Calculated properties

crystal; symmetry; system; theory; remark; result; measured
RbZn2NpCl8; R-3, No. 148; -; DFT-HSE06; -; calculated band gap 3.88 eV; -
Ag3Sc(PO4)2; C2/m, No. 12; -; DFT-HSE06; -; calculated band gap 3.31 eV; -
SmScGe; I4/mmm, No. 139; -; DFT-r2SCAN; -; number of electrons per f.u. not assigned to any atom 0.09; -
orthorhombic CdP2; -; P 2p3/2 core electrons; DFT-HSE06; -; VBM-referenced binding energy (BE) 128.49 eV; -
HfZrFe; C2/m, No. 12; -; DFT-r2SCAN; -; "plasma frequency 2.14 eV; vF,rms 2.10 ×10⁵ m/s; ρ0 × λ 24.4 ×10⁻¹⁶ Ω m²; smallest intraband plasma frequency 1.62 eV; maximum Drude plasma frequency 2.63 eV; resistivity–mean free path product along the best axis 16.9 ×10⁻¹⁶ Ω m²"; -
Nb2AlC(0001) on a calcium fluoride (110) substrate; -; -; r2SCAN+rVV10; this method failed a lab check: work of separation; work per unit area to separate the interface into two free surfaces 0.71 J/m^2; -
Ca3Hf2ZrN6; C2/m, No. 12; temp. 600 K; DFT-r2SCAN; -; "κ_lat 4.6 W/mK; κL (isotopically pure) 4.6 W/mK; κ_lat (grain size 100 nm) 3.5 W/mK; phononic thermal diffusivity 1.5 mm²/s; volumetric heat capacity at constant volume 2.97 MJ/(m³ K); specific-heat-weighted anharmonic phonon linewidth in percent of frequency 5.2"; -
dolomite-type BaTi(BO3)2; R-3; F on O's site; r2SCAN with HSE06 band edges; "further charges may be stable; The perfect crystal gains by a distortion that a defect or a carrier set off in another calculation, so it is probably unstable at 0 K, and these numbers are for the undistorted form"; "no. of unpaired e⁻ (charge +1) 0.00; no. of unpaired e⁻ (charge 0) 1"; -
TaNS; R-3m, No. 166; -; DFT-HSE06; -; formation enthalpy -1.15 eV per atom; -
C-type Y2O3; -; complex formed by Si incorporated on the Y sublattice and Ge incorporated on the Y sublattice; DFT-HSE06; -; "metastable double donor level (2+/+) above Ev 3.82 eV; metastable double donor level (2+/+) below Ec 1.84 eV; metastable donor level (+/0) above Ev 2.78 eV; metastable donor level (+/0) below Ec 2.87 eV; metastable acceptor level (0/−) above Ev 5.10 eV; metastable acceptor level (0/−) below Ec 0.55 eV"; -
Co3In2Ge; Cmmm, No. 65; -; DFT-HSE06; -; lowest zone-centre optic mode frequency (negative when imaginary) 79.39 1/cm; -
AgCuO2; C2/m, No. 12; n-type carriers; r2SCAN+SOC; The undoped crystal's own electrons and holes change the coefficient by 10 μV/K or more up to 10²⁰ per cm³ at 300 K, up to 10²¹ at 600 K and up to 10²¹ at 900 K, and the second set's often at heavier doping and lower temperature too. Those values hang on the overlap, and on giving electrons and holes the same relaxation time. r2SCAN can close a real gap. HSE06 gives these bands a gap of 0.83 eV; "thermoelectric power (TEP) at 900 K with doping of 1e+18 per cubic centimetre -21 μV K⁻¹; thermoelectric power (TEP) at 900 K with doping of 1e+19 per cubic centimetre -22 μV K⁻¹; thermoelectric power (TEP) at 900 K with doping of 1e+20 per cubic centimetre -29 μV K⁻¹; thermoelectric power (TEP) at 900 K with doping of 1e+21 per cubic centimetre -84 μV K⁻¹"; -
Sr2SnO4; Cmce; (110) surface, ending in O over O and Sr, from the bulk band edges; DFT-HSE06; -; surface electron affinity (EA) 2.03 eV; -
MgRuSi; Pnma; -; DFT-r2SCAN; -; "plasma frequency 3.08 eV; vF,rms 3.85 ×10⁵ m/s; ρ0 × λ 21.7 ×10⁻¹⁶ Ω m²; smallest intraband plasma frequency 2.95 eV; maximum Drude plasma frequency 3.22 eV; resistivity–mean free path product along the best axis 20.8 ×10⁻¹⁶ Ω m²"; -
LaRuGe2; R-3m, No. 166; lattice fixed to that of LaNiGe2; DFT-PBEsol; -; lowest zone-centre optic mode frequency (negative when imaginary) 122.7 1/cm; -
ZrSiO4; I41/amd; -; DFT-r2SCAN; -; "per-axis u_rms of O at T = 0 K 5.3 pm; per-axis u_rms of O at T = 300 K 7.2 pm; per-axis u_rms of Si at T = 0 K 3.8 pm; per-axis u_rms of Si at T = 300 K 5.3 pm; per-axis u_rms of Zr at T = 0 K 3.0 pm; per-axis u_rms of Zr at T = 300 K 5.1 pm"; -
Ag2GeTeO6; R3, No. 146; n-type carriers; HSE06+SOC; -; "thermoelectric power (TEP) at 900 K with doping of 1e+18 per cubic centimetre -481 μV K⁻¹; thermoelectric power (TEP) at 900 K with doping of 1e+19 per cubic centimetre -286 μV K⁻¹; thermoelectric power (TEP) at 900 K with doping of 1e+20 per cubic centimetre -116 μV K⁻¹"; -
Mg(OH)F; Pnma, No. 62; -; DFT-r2SCAN; -; "energy above the ground-state hull 0.0 meV per atom; atomization energy per atom 4.56 eV per atom; theoretical density 2.79 g/cm³"; Mg(OH)F (phase not stated): density 2.743 g/cm³ (X-ray density, X-ray cell volume)
Bi2MgS4; C2/m, No. 12; -; DFT-r2SCAN; -; "ε∞ 8.25; n 2.87; birefringence Δn 0.356; sub-bandgap reflectance 0.234; optical polarizability 28.8 Å³ per formula unit; highest polar longitudinal optical phonon frequency 347 1/cm"; -
zinc selenide (100)/InGaP2(001) [zincblende (100)], fit 4; -; -; r2SCAN+rVV10 with dielectric-dependent hybrid r2SCAN band edges; not checked against measurements; "hole barrier from the film into the substrate -0.32 eV; electron barrier from the substrate into the film 0.53 eV"; -
Ba6PdS5; C2/m, No. 12; -; r2SCAN+rVV10; -; "phonon free energy Fph(50 K) 22 meV per atom; phonon free energy Fph(100 K) 15 meV per atom; phonon free energy Fph(200 K) -11 meV per atom; phonon free energy Fph(298 K) -49 meV per atom; phonon free energy Fph(600 K) -208 meV per atom; phonon free energy Fph(1000 K) -480 meV per atom"; -
Co3Cu; Pmmn, No. 59; -; DFT-PBEsol; -; "theoretical density 9.402 g/cm³; mean nearest-neighbor separation 2.457 Å; a-axis length 4.018 Å; cell parameter along the b axis 4.934 Å; cell length c 4.282 Å; mean distance d_avg of the 12 nearest atoms from the Co site 2.466 Å"; -
Cs3NbSe4; Pnma; at 300 K; r2SCAN+rVV10; -; "wavenumber below which modes carry 50% of the heat in a polycrystal with 100 nm grains 25 1/cm; wavenumber below which modes carry 90% of the heat in a polycrystal with 100 nm grains 71 1/cm"; -
CaRh6As4; P-6m2, No. 187; -; DFT-r2SCAN; -; "modulus of elasticity in shear 66.5 GPa; Young's modulus E 178 GPa; Poisson's ratio ν 0.34; theoretical density 9.31 g/cm³; bulk modulus 185 GPa; AU 0.15"; -
Pb2O(OH)I; C2/m; electrons; r2SCAN+SOC; -; peak τ-scaled power factor σS²/τ at 300 K under the constraint abs(S) ≥ 100 μV K⁻¹ 5.3 ×10¹⁰ W/(m K² s); -
Ti8Rh7Al15; Imm2, No. 44; -; DFT-r2SCAN; -; net magnetization 0.00 μB per atom; -
Ba2Mg3Pd2; C2/m, No. 12; -; DFT-r2SCAN; -; "modulus of elasticity in shear 17.3 GPa; Young's modulus E 44.8 GPa; Poisson's ratio ν 0.29; theoretical density 4.86 g/cm³; bulk modulus 35.3 GPa; AU 0.55"; -
LaCrWO6; P-31c, No. 163; -; r2SCAN+U; -; net magnetization 0.33 μB per atom; -
Ca3Ni6GaB2; R-3m; -; DFT-r2SCAN; -; "imaginary part of the dielectric constant due to interband transitions at 3 eV 8.6; imaginary part of the dielectric constant due to interband transitions at 5 eV 5.6"; -
Au9AgIn2; I4/mmm, No. 139; I4/mmm-type order, 56% pairs of dissimilar atoms; vdW-DF2; doubtful: it includes the strain energy of another functional's geometry; formation enthalpy 0.10 eV per atom; -
ordered Cs0.75Na0.25O2; I-42m, No. 121; -; DFT-r2SCAN; -; "in-plane electron effective mass m*ab 16 m_0; electron effective mass me* along the c direction 14 m_0"; -
chalcopyrite ZnSnN2; -; (001) in-plane biaxial strain of -0.5%; DFT-HSE06; -; mean atomic volume 13.4 Å³ per atom; -